DFT results

monoclinic Sr3Ni3Ga4 (C2/m, no. 12) by r2SCAN → total spin moment 0.00 μB/formula unit
monoclinic RbSb3Se5 (P21/c, no. 14) by r²SCAN+rVV10 → total spin moment 0.00 μB/formula unit
Ag2Cu2Cl5 (P21/m) by r²SCAN+rVV10 → total spin moment 0.00 μB/formula unit
tetragonal CrTiF6 (I4/mmm, no. 139) by r²SCAN+U → total spin moment 0.00 μB/formula unit
orthorhombic BeHCl (Immm, no. 71) by r²SCAN+rVV10 → total spin moment 0.00 μB/formula unit
alpha-GeSe (Pnma) by HSEsol → total spin moment 0.00 μB/formula unit
orthorhombic CdAlON (Pca21, no. 29) by HSE06 → total spin moment 0.00 μB/formula unit
orthorhombic RbCuPdF5 (Imma, no. 74) by r²SCAN+U → total spin moment 0.00 μB/formula unit
monoclinic Sr7Cu8NiO16 (Cm, no. 8) by r²SCAN+U (remark: the magnetic order is undecided) → total spin moment 2.00 μB/formula unit
cubic Rb2LiMoCl6 (Fm-3m, no. 225) by r²SCAN+U+rVV10 → total spin moment 0.00 μB/formula unit
Li3CeNp2Se6 (C2/m) by r2SCAN → total spin moment 9.0 μB/formula unit
monoclinic Sc8MgC5 (C2/m, no. 12) by r2SCAN → total spin moment 0.00 μB/formula unit